| crystal | space group | method | electrons' conductivity mass on HSE06's bands [mₑ] |
|---|---|---|---|
| Ba3ZnO4 | R-3c | a thermal average over PBEsol's bands (fitted to HSE06's) | 0.955 |